DFT results

NaMgCuF6 in P312, neutral Cu interstitial, 27-atom cell / HSE06 hybrid DFT (remark: doubtful) / calculated largest gap near E<sub>F</sub> 3.141 eV
21R hexagonal perovskite Ba<sub>7</sub>Ca<sub>2</sub>Mn<sub>5</sub>O<sub>20</sub> / r2SCAN+U / compression modulus 95 GPa
YHfPd<sub>4</sub>Al<sub>2</sub> in No. 187 / r2SCAN meta-GGA / ρ<sub>a</sub>(300 K) 17 μΩ-cm / resistivity ρ<sub>c</sub> at T = 300 K 42 μΩ-cm
C<sub>12</sub>H<sub>8</sub>N<sub>2</sub>O<sub>7</sub>S in No. 9 / r2SCAN+rVV10 / closest C–H contact distance 1.08 Å / closest O–N contact distance 1.22 Å / minimum C–C interatomic distance 1.38 Å / closest C–O contact distance 1.40 Å / closest O–S contact distance 1.43 Å
HfCo2SiC in Cmcm / r2SCAN meta-GGA / absolute value of eQV_zz/h at the cobalt nucleus 33.6 MHz / frequency of the uppermost Co NQR line 7.21 MHz / electric field gradient V<sub>zz</sub> at Si 2.74 ×10²¹ V/m² / asymmetry parameter of the electric field gradient at Si 0.17 / electric field gradient V<sub>zz</sub> at C -1.57 ×10²¹ V/m² / asymmetry parameter of the electric field gradient at C 0.97
infinite-layer NdNiO<sub>2</sub> / r2SCAN+U / electronic DOS at the Fermi energy 0.13 per eV per atom
C<sub>5</sub>H<sub>8</sub>N<sub>6</sub>OS<sub>2</sub> in No. 2 / r2SCAN+rVV10 / hole effective mass along a direction 27° from [11−1] 9.7 m₀ / hole effective mass along a direction 8° from [111] 16 m₀ / hole effective mass at 24° from the a axis 47 m₀
ErAl3(BO3)4 in R32 / r2SCAN meta-GGA (remark: signs depend on the cell's orientation) / Pockels coefficient r<sub>11</sub> -1.35 pm/V / Pockels coefficient r<sub>41</sub> -0.11 pm/V
Ag5Sb in C2/m / r2SCAN meta-GGA / compression modulus 88 GPa
FeNi<sub>3</sub>(111) grown on TeO<sub>2</sub>(101) / r2SCAN+rVV10 / minimum atom–atom distance between film and substrate 1.84 Å / interface dipole potential -0.04 eV
Ca<sub>2</sub>Pt<sub>4</sub>Sn<sub>3</sub>Sb in No. 115 / r2SCAN meta-GGA / density ρ 9.85 g/cm³
VIn<sub>3</sub>O<sub>6</sub> in No. 146, spin-polarized, FM / r2SCAN meta-GGA / net magnetic moment μ 0.20 μB/atom
Cu2P7 in C2/m, holes / r2SCAN + SOC (remark: The undoped crystal's own electrons and holes change the coefficient by 10 μV/K or more up to 10¹⁸ per cm³ at 900 K, and the second set's often at heavier doping and lower temperature too. Those values hang on the gap, and on giving electrons and holes the same relaxation time. r2SCAN usually makes a gap too narrow) / maximum PF/τ at 300 K 3.8 ×10¹⁰ W/(m K² s)
Pt<sub>6</sub>AsS<sub>11</sub> in No. 10 / HSE06 hybrid DFT / calculated band gap E<sub>g</sub> 0.00 eV
Y<sub>2</sub>Ir<sub>2</sub>Al in No. 15 / r2SCAN meta-GGA / mean Bader atomic volume of yttrium 15.5 Å^3 / mean Bader atomic volume of iridium 30.2 Å^3 / mean Bader atomic volume of aluminum 10.5 Å^3
Sr<sub>2</sub>CuFeN<sub>2</sub> in No. 136 / r2SCAN meta-GGA / density ρ 5.09 g/cm³ / cohesive energy (E<sub>coh</sub>) 4.17 eV per atom